- BaZr(BO3)2 (R-3c), (01-12) surface, ending in O over half a plane of Ba and B: r2SCAN meta-GGA computed E_gap at the surface 4.25 eV
- delafossite YCuO₂ (R3̄m, #166), (011̄5)-oriented surface, half a layer of Cu termination above YO₂: r2SCAN meta-GGA computed E_gap at the surface 1.97 eV
- LiLa2ReO6 (P21/c), (010) surface, ending in O over O: r2SCAN meta-GGA computed E_gap at the surface 0.40 eV
- Mg₃MnO₂(BO₃)₂ (C2/m, #12), (111)-oriented surface, O termination above half a layer of Mg₂B₂, O, O, O and MgMn: r²SCAN+U computed E_gap at the surface 1.00 eV
- tetragonal double perovskite strontium zinc tungstate, (101)-oriented surface, half a layer of Zn termination above O: r2SCAN meta-GGA computed E_gap at the surface 3.28 eV